Calculated properties

According to HSE06 hybrid DFT, monoclinic AgTlRbF3 (space group P2_1/m, #11) has a calculated VBM–CBM gap of 2.27 eV.
At the r²SCAN+rVV10 level, C21H14N2O (space group P21) shows a C 2p electron count per atom (filled states) of 2.7, an occupied C 2p band centre relative to the VBM of -5.22 eV, a H 1s electron count per atom (filled states) of 0.7, an occupied H 1s band centre relative to the VBM of -6.42 eV, an O 2p electron count per atom (filled states) of 4.7 and an occupied O 2p band centre relative to the VBM of -4.19 eV.
According to r2SCAN meta-GGA, triclinic WErO4Br (space group P-1, #2) has an incompressibility of 61 GPa.
According to r²SCAN+rVV10, tetragonal Bi5AuBa2 (space group I4mm, #107) has a principal EFG component Vzz at the Ba site of 3.93 ×10²¹ V/m², a ηQ(Ba) of 0.30, a magnitude of CQ(Ba) of 22.4 MHz and a frequency of the uppermost Ba NQR line of 11.4 MHz.
At the r2SCAN meta-GGA level, tetragonal Pt6VSc (space group P4/mmm, #123) shows a stiffness coefficient c11 of 343 GPa, a stiffness coefficient c12 of 184 GPa, a stiffness coefficient c13 of 183 GPa, a stiffness coefficient c33 of 343 GPa, a stiffness coefficient c44 of 127 GPa and a stiffness coefficient c66 of 131 GPa.
According to r2SCAN meta-GGA, orthorhombic Sn7NiY3 (space group Amm2, #38) has a σ_abs/V for a small spherical nanoparticle in water at λ = 400–700 nm of 13 μm²/μm³ and a σ_abs/V for a small spherical nanoparticle in water at λ = 700–1350 nm of 3.9 μm²/μm³.
At the r2SCAN meta-GGA level, hexagonal Zn6Ca2Ba (space group P6/mmm, #191) shows a σ_abs/V for a small spherical nanoparticle in water at λ = 400–700 nm of 42 μm²/μm³ and a σ_abs/V for a small spherical nanoparticle in water at λ = 700–1350 nm of 3.9 μm²/μm³.
At the HSE06 + SOC level, holes in Sr(PF6)F (space group P-1) shows a highest power factor normalised by the relaxation time at 300 K of 13 ×10¹⁰ W/(m K² s), a highest power factor normalised by the relaxation time at 600 K of 13 ×10¹⁰ W/(m K² s) and a highest power factor normalised by the relaxation time at 900 K of 14 ×10¹⁰ W/(m K² s).
At the r²SCAN+U+rVV10 level, monoclinic TiMnCsBr6 (space group C2, #5) shows a Mn magnetic moment of 4.55 μ_B and a Ti magnetic moment of 0.90 μ_B.
According to r²SCAN + SOC, holes in scheelite-type BaMoO4 (space group I41/a) has a S at carrier concentration 1e+18 cm⁻³ and T = 900 K of 871 uV/K, a S at carrier concentration 1e+19 cm⁻³ and T = 900 K of 672 uV/K, a S at carrier concentration 1e+20 cm⁻³ and T = 900 K of 474 uV/K and a S at carrier concentration 1e+21 cm⁻³ and T = 900 K of 276 uV/K.
According to r2SCAN meta-GGA, a (10-2)-oriented monoclinic V6SiC3 surface (space group P2_1/m, #11) has a surface energy σ of 2.36 J/m2.
According to DFT (PBEsol), triclinic Ga2Cs2BrCl5 (space group P1, #1) ((001) plane strained biaxially by +2%, remaining dimensions unchanged) has an average nearest-neighbor distance ⟨dNN⟩ of 2.520 Å, a shortest center-to-vertex distance in the Cs coordination polyhedron of 3.528 Å and a longest Cs–neighbour distance in the first coordination sphere of 3.984 Å.
At the r2SCAN meta-GGA level, orthorhombic NiNbTi (space group Fmmm, #69) shows an E_f of -0.24 eV per atom.
At the vdW-DF-cx level, trigonal Zn5Mg3S6Se2 (space group P3m1, #156) shows a calculated VBM–CBM gap of 1.89 eV.
At the HSE06 hybrid DFT level, hexagonal CdGe4Si3O12 (space group P6_3, #173) shows an E_f of -2.01 eV per atom.
At the r2SCAN meta-GGA level, YRhPdGe2 (space group I-4m2) shows a modulus of rigidity of 46.4 GPa, a Young modulus of 125 GPa, a Poisson's ratio ν of 0.34, a density ρ of 8.32 g/cm3, a bulk modulus under hydrostatic loading of 131 GPa and a universal anisotropic index of 0.35.
According to r2SCAN meta-GGA, Ca2Si5N8 (space group Cc) has a Si 3p electron count per atom (filled states) of 1.1, an occupied Si 3p band centre relative to the VBM of -4.93 eV, a N 2p electron count per atom (filled states) of 4.6 and an occupied N 2p band centre relative to the VBM of -3.24 eV.
According to r²SCAN+rVV10, tetragonal ZnAg2SiTe4 (space group I-4, #82) has a Δa/a (%) per 1% ΔV/V of 0.30 and a Δc/c (%) per 1% ΔV/V of 0.39.
At the r2SCAN meta-GGA level, monoclinic AuRhLa2 (space group P2_1/m, #11) shows a density ρ of 9.23 g/cm3, an energy relative to the most stable decomposition products of 4 meV/atom, an E_coh of 5.03 eV per atom and a N(EF) of 0.70 per eV per atom.
At the r2SCAN meta-GGA level, the Mössbauer signal from 119Sn nuclei in cubic SnFeCu6S8 (space group F-43m, #216) shows a δIS (Sn, rel. to CaSnO3 or SnO2) of 1.56 mm/s and a Sn Mössbauer ΔEQ of 0.00 mm/s.
According to r2SCAN meta-GGA, monoclinic Ga3Mn6V (space group P2_1/m, #11) has a Drude plasma frequency of 2.58 eV, a Fermi velocity vF (rms) of 2.68 ×10⁵ m/s, a ρλ of 25.2 ×10⁻¹⁶ Ω m², an ωp,min of 1.95 eV, a maximum plasma energy ħω_p of 2.98 eV and a ρλ along the most favorable axis of 18.7 ×10⁻¹⁶ Ω m².
At the r²SCAN+rVV10 level, tetragonal ordered Ba0.5Sr0.5Te2 (space group P4/nbm, #125) shows a square root of the per-axis mean-square displacement (MSD) of Ba at 0 K of 0.042 Å, a square root of the per-axis mean-square displacement (MSD) of Sr at 0 K of 0.047 Å and a square root of the per-axis mean-square displacement (MSD) of Te at 0 K of 0.043 Å.
According to OFR2, orthorhombic MoI2 (space group Cmce, #64) has a net magnetic moment μ of 0.00 μB per atom.
At the r2SCAN meta-GGA level, monoclinic Sm3ONSe2 (space group C2/m, #12) shows an electron density-of-states effective mass of 1.7 m_0, an effective density of states in the conduction band at 300 K of 5.4e+19 cm⁻³, an E_CB2 − E_CB1 of 0.11 eV, a hole effective mass mh* of 1.5 m_0, a hole DOS effective mass of 2.6 m_0 and a valence band effective density of states Nv at 300 K of 1e+20 cm⁻³.
At the r²SCAN+rVV10 level, monoclinic C8H16N2O6Zn (space group P2_1/c, #14) shows a dNN(H–O) of 0.98 Å, a dNN(H–C) of 1.09 Å, a dNN(C–O) of 1.25 Å, a dNN(N–C) of 1.47 Å and a dNN(Zn–O) of 2.01 Å.
According to r2SCAN meta-GGA, Mg4Pd5Sn6 (space group R3m) has an E_f of -0.52 eV per atom.
According to r2SCAN meta-GGA, orthorhombic YPSe (space group Pnma, #62) has a stiffness coefficient c11 of 163 GPa, a stiffness coefficient c12 of 13.3 GPa, a stiffness coefficient c13 of 48.3 GPa, a stiffness coefficient c22 of 183 GPa, a stiffness coefficient c23 of 39.2 GPa and a stiffness coefficient c33 of 129 GPa.
At the HSE06 hybrid DFT level, rhombohedral Ni3PtCa2 (space group R-3m, #166) shows an E_f of -0.36 eV per atom.
According to r²SCAN+rVV10, monoclinic InHS (space group C2/m, #12) has a hole DOS effective mass of 5.1 m_0, a valence band effective density of states Nv at 300 K of 2.9e+20 cm⁻³ and an energy offset between the first and second valence bands of 0.86 eV.
At the r²SCAN+rVV10 level, cubic Rh7Mg4P6 (space group Im-3m, #229) shows a density ρ of 6.94 g/cm3, an energy relative to the most stable decomposition products of -16 meV/atom, an E_coh of 4.92 eV per atom and a N(EF) of 0.26 per eV per atom.
According to r2SCAN meta-GGA, tetragonal RuMnTiGe (space group I-4m2, #119) has a maximum on-site magnetic moment of 3.33 μ_B, a μ0M of 0.00 T, an abs((N_↑ − N_↓)/(N_↑ + N_↓)) at EF of 0.00 % and a FM stabilisation energy against the most favourable competing order of -83 meV per magnetic atom.
According to r2SCAN meta-GGA, tetragonal InRh2Nb2 (space group P4/mbm, #127) has a Drude plasma frequency of 3.69 eV, a Fermi velocity vF (rms) of 3.93 ×10⁵ m/s, a ρλ of 15.1 ×10⁻¹⁶ Ω m², an ωp,min of 3.58 eV, a maximum plasma energy ħω_p of 3.92 eV and a ρλ along the most favorable axis of 12.9 ×10⁻¹⁶ Ω m².